MgAl2N (P63/mmc)
functional: SevenNet-0 (machine-learned potential)
remark: doubtful: it relaxed to a cell whose proportions differ from the given one's by over 8%
conventional cell volume (Z = 2): 117.1 Å³
volume per atom: 14.64 Å³

BaBi2O6 (P-31m)
functional: r2SCAN+rVV10
unit-cell volume (9 atoms): 154.9 Å³